B2PSb (space group R3m, #160) by PBEsol -> volume of the conventional unit cell (hexagonal axes, Z = 6) 352.7 Å³
Bi2CoAlO6 (space group R3, #146) by PBEsol -> volume of the conventional unit cell (hexagonal axes, 30 atoms) 326.1 Å³, volume per atom 10.87 Å³
ThWSi2 (space group Pnma, #62) by r²SCAN+rVV10 -> volume of the conventional unit cell 302.2 Å³, number of atoms in the cell 16, volume per atom 18.89 Å³
W2TaMo3 (space group P4mm, #99) by TM -> volume of the conventional unit cell (Z = 1) 96.10 Å³